crystal  space group  method  result
Hf5Sn4  P6_3/mcm, #193  r2SCAN  work of adhesion to MgO(001) by r2SCAN 0.85 J/m²; wetting ratio with MgO(001) by r2SCAN 0.30
HfMnFe4  F-43m, #216  r2SCAN  work of adhesion to MgO(001) by r2SCAN 0.53 J/m²